DFT results

## SnPtSe4 (P2/m), sheet, 1 layer
LDA results
cleavage energy Ecl: 0.30 J/m^2

## 10^17.5 cm⁻³ As-doped MoSe2 from growth at 1025 °C and anion share 0.35
r2SCAN results
remark: in holes, at the solubility limit
base-10 logarithm of the doping limit per cm³: 19.77

## Cs2RbAlCl6 (Fm-3m, no. 225)
r2SCAN+rVV10 results
crystallographic density Dx: 3.18 g cm⁻³
decomposition energy ΔEd (compound minus competing phases): 15 meV atom⁻¹
atomization energy per atom: 3.60 eV per atom

## SiGe (Pmma, no. 51), (100)-oriented surface, slab thickness 3.9 Å, H-passivated
HSEsol results
calculated smallest direct gap: 2.856 eV

## Ta2Os5SiB2 (P4/mbm, no. 127)
PBE results
crystallographic density Dx: 17.47 g cm⁻³
decomposition energy ΔEd (compound minus competing phases): -63 meV atom⁻¹
atomization energy per atom: 8.01 eV per atom
DOS at the Fermi level: 0.38 per eV per atom

## Ba2Pb (Pnma)
HSE06 results
calculated E_gap: 0.38 eV

## Ti2Ag (I4/mmm), Au substituting for Ag, 1 in 9
PET-OMAD-S (machine-learned potential) results
ΔE_sub: -0.91 eV

## Mg2Rh5GaB2 (P4/mbm, no. 127)
PBEsol results
fully quasi-harmonic average linear thermal expansivity at 300 K using the PBEsol functional: 9.6 ×10⁻⁶ K⁻¹
PBEsol thermal expansion mode cancellation ratio −α_neg/α_pos at 300 K: 0.0 %

## BaEuCoAgAs2 (Pmm2, no. 25), (1,1) superlattice
PBEsol results
highest spin magnetic moment among all atomic sites: 6.544 μ_B

## CdCl2-type CdBr2 (R-3m, no. 166), uniaxial [11-20] strain of +1.5%
PET-OMat-S+D3(BJ) (machine-learned potential) results
strain energy: 0.750 meV atom⁻¹
σ (uniaxial, tension positive): 0.533 GPa

## CsCuF3 (P4/mbm, no. 127)
r2SCAN+rVV10 results
crystallographic density Dx: 5.35 g cm⁻³
decomposition energy ΔEd (compound minus competing phases): -11 meV atom⁻¹
atomization energy per atom: 3.91 eV per atom

## CsAgZnTe2 (Cmme)
r2SCAN+rVV10 results
E_form: -0.66 eV per atom